Calculated properties

intermetallic Y3PdIn5 in P-62m, hexagonal by PBEsol -> unit-cell volume 209.5 Å³, number of formula units Z 1
Lu2SnO4 in R-3 by r²SCAN+rVV10 -> conventional cell volume (hexagonal axes, Z = 18) 1995 Å³, volume per atom 15.83 Å³
intermetallic Ba10CaLa in I4/mmm, tetragonal by PET-MAD-S 1.6 (machine-learned potential) -> conventional cell volume 1388 Å³, number of atoms in the cell 24
intermetallic MgLaAg2 in Fm-3m, cubic by vdW-DF-cx -> cell volume V (Z = 4) 368.3 Å³